First-principles data

## MnOCl3 (P42/mnm)
r2SCAN+U+rVV10 results
shortest Mn–O distance: 1.81 Å
shortest Mn–Cl distance: 2.19 Å

## Rh2PdZn4 (I4/mmm, No. 139)
r2SCAN meta-GGA results
shortest Pd–Zn distance: 2.57 Å
shortest Rh–Zn distance: 2.57 Å

## TiF (R-3m, No. 166)
r2SCAN+U+rVV10 results
shortest Ti–F distance: 2.11 Å

## Pd2PtSn8 (P-1, No. 2)
r2SCAN meta-GGA results
shortest Pt–Sn distance: 2.66 Å
shortest Pd–Sn distance: 2.69 Å

## Mg2Pt5Ga (Pbam, No. 55)
r2SCAN meta-GGA results
shortest Pt–Ga distance: 2.59 Å
shortest Mg–Pt distance: 2.70 Å

## CsBa2UO5 (Immm, No. 71)
r2SCAN+U results
shortest U–O distance: 2.15 Å
shortest Ba–O distance: 2.61 Å
shortest Cs–O distance: 3.36 Å

## KAg2Hg2F7 (Imm2)
r2SCAN meta-GGA results
shortest Hg–F distance: 2.20 Å
shortest Ag–F distance: 2.34 Å
shortest K–F distance: 2.67 Å

## CuMgPt2O6 (Cmmm, No. 65)
r2SCAN meta-GGA results
shortest Cu–O distance: 1.89 Å
shortest Pt–O distance: 2.01 Å
shortest Mg–O distance: 2.13 Å

## Sr7EuIr2O12 (R32)
r2SCAN meta-GGA results
shortest Ir–O distance: 2.06 Å
shortest Eu–O distance: 2.36 Å
shortest Sr–O distance: 2.44 Å

## Rb5Tl3O (Cmcm)
r2SCAN meta-GGA results
shortest Rb–O distance: 2.62 Å
shortest Tl–Tl bond length: 3.04 Å

## SrNpO4 (C2/m, No. 12)
r2SCAN meta-GGA results
shortest Np–O distance: 1.96 Å
shortest Sr–O distance: 2.50 Å

## Hf2FePd (P4/mmm, No. 123)
r2SCAN meta-GGA results
shortest Hf–Fe distance: 2.81 Å
shortest Hf–Pd distance: 2.81 Å

## Na2MnHf2Se6 (C2/m, No. 12)
r2SCAN+rVV10 results
shortest Hf–Se distance: 2.67 Å
shortest Mn–Se distance: 2.72 Å
shortest Na–Se distance: 2.94 Å

## NaAmNb4O12 (I4/mmm, No. 139)
r2SCAN meta-GGA results
shortest Nb–O distance: 1.92 Å
shortest Am–O distance: 2.61 Å
shortest Na–O distance: 2.69 Å

## RbLi2RuCl8 (P-1, No. 2)
r2SCAN+rVV10 results
shortest Li–Cl distance: 2.28 Å
shortest Ru–Cl distance: 2.28 Å
shortest Rb–Cl distance: 3.34 Å

## RaY2Si3O10 (P2_1/m, No. 11)
r2SCAN meta-GGA results
shortest Si–O distance: 1.60 Å
shortest Y–O distance: 2.20 Å
shortest Ra–O distance: 2.79 Å

## C18H48Ge5 (R3)
r2SCAN+rVV10 results
shortest C–H distance: 1.09 Å
shortest Ge–C distance: 1.96 Å
shortest Ge–Ge bond length: 2.43 Å

## AgPH2S4 (P1)
r2SCAN meta-GGA results
shortest H–S distance: 1.35 Å
shortest P–S distance: 1.97 Å
shortest Ag–S distance: 2.51 Å

## TiSnO4 (I-4m2, No. 119)
r2SCAN meta-GGA results
shortest Ti–O distance: 1.97 Å
shortest Sn–O distance: 2.01 Å

## SrNpZrO6 (P-31c, No. 163)
r2SCAN meta-GGA results
shortest Np–O distance: 2.07 Å
shortest Zr–O distance: 2.11 Å
shortest Sr–O distance: 2.56 Å

## BiRh3O6 (Cmmm, No. 65)
r2SCAN meta-GGA results
shortest Rh–O distance: 1.97 Å
shortest Bi–O distance: 2.33 Å

## CsRb2EuF6 (C2/m, No. 12)
r2SCAN meta-GGA results
shortest Eu–F distance: 2.23 Å
shortest Rb–F distance: 2.78 Å
shortest Cs–F distance: 2.89 Å

## ErPaMoO6 (P42nm)
r2SCAN meta-GGA results
shortest Mo–O distance: 2.03 Å
shortest Pa–O distance: 2.16 Å
shortest Er–O distance: 2.20 Å

## As3P (Pmm2, No. 25)
r2SCAN meta-GGA results
shortest As–P distance: 2.38 Å
shortest As–As bond length: 2.45 Å